Calculated properties

In experiments on Ag4Sn (Mg type (hP2), P63/mmc), the resistivity is 58.1 μΩ cm. According to PBEsol, Ag₄Sn (C2/m) has a phonon-limited resistivity at 300 K of 8.0 μΩ cm.